crystal	space group	method	result
BaAg2In3	Cmcm	r²SCAN	interband ε$_2$ at 3 eV 12; interband ε$_2$ at 5 eV 3.5
Sc$_2$ZrTiN$_4$	P2/m	r²SCAN	interband ε$_2$ at 0.5 eV 9.1; interband ε$_2$ at 0.75 eV 3.4; interband ε$_2$ at 1 eV 4.8; interband ε$_2$ at 1.25 eV 4.3; interband ε$_2$ at 1.5 eV 3.0; interband ε$_2$ at 2 eV 1.8
YMg$_2$Pd$_4$Zn	R-3m	r²SCAN	interband ε$_2$ at 0.5 eV 65; interband ε$_2$ at 0.75 eV 28; interband ε$_2$ at 1 eV 19; interband ε$_2$ at 1.25 eV 16; interband ε$_2$ at 1.5 eV 15; interband ε$_2$ at 2 eV 12
Ba$_3$Rh$_2$In$_3$	Cmcm	r²SCAN	interband ε$_2$ at 3 eV 7.4; interband ε$_2$ at 5 eV 3.6